DFT results

Zn2PaNpO8 [C2/m] | DFT-r2SCAN | energy of formation: -2.60 eV/atom